DFT results

Formula  Space group  Functional  Remark  Result
Ag2CdSiSe4  I-42m  HSE06+D3  -  total spin moment per formula unit 0.00 μB
Ta2CoIr3  I41md  r²SCAN  -  net moment per formula unit 0.00 μB
ZrReOs  Cmcm  r²SCAN  -  magnetic moment 0.00 μB per formula unit
VSb3S8  R-3m  vdW-DF2  another spin order may be lower  magnetic moment 0.57 μB per formula unit